DFT results

With r2SCAN, we obtain for monoclinic Zr2ZnAl2 [C2/m] an interband contribution to ε2 at 3 eV of 12 and an interband contribution to ε2 at 5 eV of 12. Calculations on rhombohedral KTlCu2Cl6 [R-3] with r²SCAN+rVV10 yield an energy above the ground-state hull of 118 meV/atom, a cohesive energy per atom of 3.03 eV/atom, a volumetric mass density of 3.63 g/cm³ and a spin-orbit-corrected formation energy per atom of -1.077 eV/atom. Calculations on LiYCu2As2 [P-3m1] with r2SCAN yield a n(Y 4d) per atom summed over filled states of 2.1, a n(Cu 3d) per atom summed over filled states of 9.7, a copper 3d band centre (filled states only, Fermi level at zero) of -3.59 eV, a n(As 4s) per atom summed over filled states of 1.6, an arsenic 4s band centre (filled states only, Fermi level at zero) of -12.04 eV and a n(As 4p) per atom summed over filled states of 4.3. Calculations on P4/mbm Ta3B2(100)/Cmc21 Ag2GeS3(110) with r²SCAN+rVV10 (remark: this method failed a lab check: work of separation) yield a W_sep of 3.43 J m-2. With r²SCAN+SOC, we obtain for orthorhombic AgScInAl [Pmmm] a density of states N(E) averaged over approximately EF ± 0.2 eV of 0.498 states/eV per atom and a mean carrier speed at the Fermi energy of 6.560 10⁵ m/s. Calculations on PtSnSe [Pca21] with r2SCAN yield a formation energy from the elements of -0.6 eV/atom. Calculations on Fm-3m CaS(100) on I-42d ZnSnAs2(100) with r²SCAN+rVV10 yield a W_sep of 0.708 J m-2, a shortest distance across the interface of 2.67 Å and an interfacial dipole energy of -1.14 eV. Calculations on monoclinic ZrS2Br2 [C2/m] (-1% biaxial strain parallel to (001)) with rVV10 (remark: without LO-TO splitting) yield a top zone-centre optical mode of 517 cm⁻¹. Calculations on monoclinic Cs2HgI4 [P21/m] with r²SCAN+rVV10 yield an energy above the ground-state hull of 0.0 meV/atom, a cohesive energy per atom of 2.36 eV/atom, a volumetric mass density of 4.90 g/cm³ and a spin-orbit-corrected formation energy per atom of -1.193 eV/atom. With HSE06+BSE, we obtain for AgLa2C3O9F [P-6m2] (remark: doubtful) an Eb (lowest direct exciton) of 0.731 eV and a BSE refractive index at 589 nm of 1.840. With r2SCAN, we obtain for cubic Ru2MnSn [Fm-3m] an electronic density of states N(EF) with SO coupling of 0.62 per eV per atom. With HSE06, we obtain for monoclinic HgMn3STe3 [C2] a max. atomic spin moment ms of 4.384 Bohr magnetons. With r2SCAN, we obtain for Sc3C2S2 [C2/m] a cell volume per atom of 15 Å3/atom. With r2SCAN, we obtain for Y2ZnSi [P21/m] (remark: metallic, and in good metals electrons carry most of the heat) a ratio of bulk modulus to shear modulus of 1.54, a longitudinal sound velocity vL of 5.38 km s⁻¹, a speed of sound (transverse waves) of 3.18 km s⁻¹, an average acoustic velocity of 3.52 km s⁻¹, a TD of 369 K and a minimum lattice contribution to the thermal conductivity of 0.81 W/(m·K). With r2SCAN, we obtain for monoclinic Ce3BiGe4O16 [C2] a volumetric mass density of 6.75 g/cm³, an energy above the convex hull of competing phases of 58 meV/atom and a cohesive energy per atom of 5.52 eV/atom. With HSE06, we obtain for a neutral fluorine-site vacancy (site 1 of 9) in monoclinic Li3VF6 [C2/c] (60-atom cell, μi = μi(pure element)) (remark: doubtful: it includes the strain energy of another functional's geometry) a formation energy E_f of 5.4 eV. Calculations on R-3m BaNiF6(10-10)/P42/nmc HfO2(001) with r²SCAN+rVV10 yield a W_sep of 1.19 J m-2, a shortest distance across the interface of 1.82 Å and an interfacial dipole energy of -0.63 eV. With HSE06, we obtain for monoclinic CaVF7 [P21/m] a calculated electronic band gap of 4.4 eV. Calculations on 2H-TaSe2 [P63/mmc] with r²SCAN+rVV10 shifted to the HSE06 gap yield a calculated absorption threshold measured from the band-gap energy of 0.01 eV, a photon energy at which the direct absorption coefficient reaches 10 μm⁻¹ of 0.65 eV, a direct optical absorption coefficient α at λ = 589 nm of 11 per μm and a maximum theoretical PV efficiency for a 0.5-micrometer-thick absorber (direct absorption only) of 14.9 %. Calculations on triclinic Cu5Au4Al [P-1] with r2SCAN yield a rigidity modulus of 35.6 GPa, an E of 99.1 GPa, a Poisson's coefficient ν of 0.39, a volumetric mass density of 13.2 g/cm³, a bulk modulus of 154 GPa and an elastic anisotropy index Aᵁ of 1.9. Calculations on monoclinic KGd(CO3)2 [C2/c] with r2SCAN yield an average Bader volume per K atom of 19.4 Å3, an average Bader volume per Gd atom of 14.2 Å3, an average Bader volume per C atom of 3.2 Å3 and an average Bader volume per O atom of 15.6 Å3. With rVV10, we obtain for a two-dimensional (2D) nanosheet of monoclinic HgPtCl6 [C2/m] (2-layer stack) a cleavage energy of 0.3 J m-2. With HSE06, we obtain for tetragonal CaHfO3 [I4/mcm] a calculated electronic band gap of 5.8 eV. Calculations on Fm-3m KCl(100)/Imma Zn2SnO4(001) [spinel (100)] with r²SCAN+rVV10 yield a W_sep of 0.739 J m-2, a shortest distance across the interface of 2.36 Å and an interfacial dipole energy of -0.782 eV.